DFT results

We ran r2SCAN meta-GGA on rhombohedral Zn₃In₂Se₆ [R3] and found that its lattice thermal conductivity along a at 300 K by the Boltzmann equation in r2SCAN is 4.18 W/(m K), its lattice thermal conductivity along b at 300 K by the Boltzmann equation in r2SCAN is 4.18 W/(m K), its lattice thermal conductivity along c at 300 K by the Boltzmann equation in r2SCAN is 4.37 W/(m K), its free path beyond which half of the heat is carried at 300 K by the Boltzmann equation in r2SCAN is 104.2 nm, its mean lattice thermal conductivity with one isotope of each element at 300 K by the Boltzmann equation in r2SCAN is 4.29 W/(m K) and its share of the heat-carrying phonons' scattering that is by four-phonon collisions at 300 K by the Boltzmann equation in r2SCAN is 9.1 %.